## monoclinic O3W (P2_1/c)
GGA-PBEsol results
mean electron effective mass: 0.39 m_e
observed: electron mass 0.9 m_e (298 K, approximate value)

## La4Pd5Cu2 (P2/m)
r²SCAN results
reflectance (450 nm): 44 %
reflectance (550 nm): 44 %
reflectance (633 nm): 46 %
reflectance (650 nm): 46 %

## TiVMo2O6 (R3), Nb substituting for Ti, 1 in 4
r²SCAN results
remark: doubtful
net spin moment of the cell: 3.002 μB
largest spin moment on one atom: 1.802 μB

## Pt3SSe2Te3 (P3m1), +2% uniaxial strain along [1-100]
r2SCAN+D3(BJ) results
lattice constant a: 3.924 Å
lattice constant c: 15.26 Å
density: 9.569 g/cm³
mean distance to the nearest neighbour: 2.580 Å
shortest distance from Te to its first shell of neighbours: 2.624 Å
longest distance from Te to its first shell of neighbours: 2.654 Å

## orthorhombic AgBHg2S4 (Pmn2_1)
HSE06 results
calculated band gap: 1.64 eV

## monoclinic Cu2O6SeSi (P2_1/c)
r2SCAN+rVV10 results
net magnetic moment: 0.00 μB/atom

## tetragonal GeMgSb2 (I-42d), Al(Ge)
HSE06 results
transition level above valence band (0/-1): 0.02 eV
transition level below conduction band (0/-1): 0.98 eV

## ScMgNiRu (F-43m)
r²SCAN results
electrons per atom (filled shells, Sc 3d): 1.9
band centre from the Fermi level (filled shells, Sc 3d): -2.00 eV
electrons per atom (filled shells, Ni 3d): 8.9
band centre from the Fermi level (filled shells, Ni 3d): -1.64 eV
electrons per atom (filled shells, Ru 4d): 7.9
band centre from the Fermi level (filled shells, Ru 4d): -1.58 eV

## chalcopyrite AlCuSe2, (100) biaxial strain, ε = +2%
ωB97X results
calculated smallest direct gap: 6.695 eV
observed: unstrained AlCuSe2 (I-42d): band gap 2.67 eV (direct)

## RbC8 (Fddd), electrons
HSE06 with spin–orbit coupling results
highest power factor over relaxation time (600 K): 3.9 ×10¹⁰ W/(m K² s)
highest power factor over relaxation time (900 K): 9.0 ×10¹⁰ W/(m K² s)

## tetragonal AlCu2GaTe4 (I-4)
r2SCAN+rVV10 results
energy above hull: 1 meV/atom
cohesive energy: 3.49 eV/atom
density: 5.65 g/cm³
formation energy with spin-orbit coupling: -0.349 eV/atom

## orthorhombic O20Sn7Ti3 (Cmmm), O(i), under the most favorable growth conditions for the defect
r2SCAN with HSE06 band edges results
remark: further charges may be stable
formation energy with Fermi level at valence band top (charge 0): 3.42 eV
formation energy with Fermi level at valence band top (charge -1): 6.42 eV
formation energy with Fermi level at valence band top (charge -2): 8.50 eV

## Cu6SnWSe8 (F-43m), W vacancy
r2SCAN with HSE06 band edges results
relaxation energy (hole capture at charge -1): 0.08 eV
emission width at 300 K (hole capture at charge -1): 0.15 eV

## YSc3Se6 (P21/m), Y vacancy
r2SCAN with HSE06 band edges results
zero phonon line (electron capture at charge -1): 0.60 eV

## trigonal C3HfTi5 (P31m)
PET-OMAD-S (machine-learned potential) results
lowest optical phonon at the zone centre (negative if imaginary): 172.8 cm⁻¹

## Ba8AuSb5 (I-4)
r2SCAN+rVV10 results
electrons per atom (filled shells, Sb 5p): 4.9
band centre from the valence band top (filled shells, Sb 5p): -0.85 eV

## orthorhombic MoNbReSe8W (Pmm2)
HSEsol+SOC results
calculated band gap: 0.00 eV

## MnTe2 (P-3m1)
r2SCAN+rVV10 results
formation energy: -0.41 eV/atom
observed: MnTe2 (Pa-3): formation enthalpy -30 kcal/mol (298 K)

## CsNaSeCl6 (P312)
r2SCAN+rVV10 results
electrons per atom (filled shells, Cs 5p): 6.0
band centre from the valence band top (filled shells, Cs 5p): -6.12 eV
electrons per atom (filled shells, Se 4p): 2.9
electrons per atom (filled shells, Cl 3p): 5.5
band centre from the valence band top (filled shells, Cl 3p): -1.20 eV

## Mn0.5Ca1.5SiO4 (Pnma), chemically disordered alloy
r2SCAN+U results
volume: 13.2 Å³/atom

## tetragonal Au4Ge3La2Sn (P-4m2)
r²SCAN results
electrons per atom (filled shells, La 5d): 2.1
band centre from the Fermi level (filled shells, La 5d): -2.68 eV
electrons per atom (filled shells, La 4f): 0.2
band centre from the Fermi level (filled shells, La 4f): -1.90 eV
electrons per atom (filled shells, Au 5d): 9.6
band centre from the Fermi level (filled shells, Au 5d): -5.29 eV

## monoclinic Ca2Mn2Si4O11(OH)4·2H2O (C2)
r2SCAN+U and HSE06 results
strongest infrared line: 3021 cm-1
strongest infrared line's intensity: 7053 km/mol
total infrared intensity: 31220 km/mol
highest polar longitudinal frequency: 3757 cm-1

## tetragonal Ba5Sn3 (I4/mcm)
HSE06 with spin–orbit coupling results
undoped carriers of each sign (300 K): 5.9e+19 per cm³
undoped carriers of each sign (600 K): 1.1e+20 per cm³
undoped carriers of each sign (900 K): 1.9e+20 per cm³

## trigonal In2S5Sr2 (P-3m1)
r2SCAN+rVV10 results
formation energy: -1.47 eV/atom

## tetragonal Pd2PrSi2 (I4/mmm)
r²SCAN results
states at the Fermi level: 0.43 per eV per atom

## tetragonal Au5GaMg2 (I4/mmm)
r²SCAN results
states at the Fermi level per eV per atom of its element (Au 5d): 0.070
states at the Fermi level per eV per atom of its element (Ga 4s): 0.069
states at the Fermi level per eV per atom of its element (Ga 4p): 0.43

## TiGa3(001) deposited on CaF2(110)
r2SCAN+rVV10 results
remark: this method failed a lab check: work of separation
work of separation: 0.73 J/m²

## cubic Cd12In12Na5 (I-43m)
r²SCAN results
bulk modulus: 38 GPa

## erniggliite (As2S6SnTl2)
r2SCAN+rVV10 results
formation energy: -0.40 eV/atom

## tetragonal Br7MnRb3 (P4/mbm)
r2SCAN+U+rVV10 results
formation energy: -1.39 eV/atom

## RuSe2 (Pa-3)
LDA results
calculated least direct gap: 0.53 eV

## orthorhombic F4MnSr (Cmcm)
r2SCAN+U results
hole mass (along c): 4.5 m_e